With r²SCAN, we obtain for KRa2NpO6 (I4/m) a net magnetic moment of 0.00 μB per atom.

With r2SCAN+rVV10, we obtain for BaPdBi2 (Cmcm, No. 63) a net magnetic moment of 0.00 μB per atom.

Calculations on Ga12O17 (P63/mmc) with r²SCAN yield a net magnetic moment of 0.00 μB per atom.

Calculations on manganese(II) oxide (MnO) (I-43d, No. 220) with r2SCAN+U yield a net magnetic moment of 0.00 μB per atom.

Calculations on HgCdO2 (R-3m, No. 166) with r²SCAN yield a net magnetic moment of 0.00 μB per atom.

Calculations on LiCrSe2 (P-3m1, No. 164) with r2SCAN+rVV10 (remark: the magnetic order is undecided) yield a net magnetic moment of 0.75 μB per atom.

Calculations on IrSnBi3Br2 (C2/m, No. 12) with PBE yield a net magnetic moment of 0.00 μB per atom.

Calculations on CaFeO2 (P-42_1m, No. 113) with r²SCAN yield a net magnetic moment of 0.00 μB per atom.